crystal, symmetry, method, result
SmTiO3, Pnma, r²SCAN, ρ_calc 6.85 g/cm3; decomposition energy (negative if stable) 5 meV per atom
InNi2Zr2, P4/mbm, r²SCAN, ρ_calc 8.04 g/cm3; decomposition energy (negative if stable) -73 meV per atom; cohesive energy 5.16 eV atom⁻¹; total DOS at the Fermi energy 0.56 per eV per atom